First-principles data

Cm(NO3)(OH)2 (space group P21) by r2SCAN+rVV10 => net moment 0.00 μB per formula unit